Computed values

[r²SCAN + SOC] NiPdCu in I4mm: magnetic anisotropy constant = 0.64 MJ/m³, magnetic anisotropy energy = 0.15 meV per magnetic atom, magnetic anisotropy field = 5.5 T, magnetic hardness parameter = 3.07, bound on the energy product = 17 kJ/m³, spin magnetisation = 0.29 T
[r²SCAN + SOC] tetragonal vanadium rhodium germanide (VRhGe) in P4/nmm: magnetic anisotropy constant = -0.31 MJ/m³, magnetic anisotropy energy = -0.083 meV per magnetic atom
[r²SCAN + SOC] Y2CoRh in P4/mmm: magnetic anisotropy constant = -0.25 MJ/m³, magnetic anisotropy energy = -0.12 meV per magnetic atom
[r²SCAN + SOC] MnPSe3 in C2/m: magnetic anisotropy constant = 0.0040 MJ/m³, magnetic anisotropy energy = 0.0029 meV per magnetic atom